Simulation summary

rhombohedral Mo3TaN4 [R-3m, no. 166]; DFT (LDA); unit-cell volume (hexagonal axes): 239.0 Å³; number of formula units Z: 3
Co2Se3 [R-3c]; DFT (LDA); cell volume (hexagonal axes): 464.0 Å³; number of atoms in the cell: 30
monoclinic Bi2Sb2Se3Te3 [C2/m, no. 12]; PBE+D3(BJ); volume of the unit cell: 593.9 Å³; number of formula units Z: 2
chalcopyrite LiGaTe2 [I-42d]; DFT-PBEsol; unit cell volume: 469.7 Å³; number of atoms in the cell: 16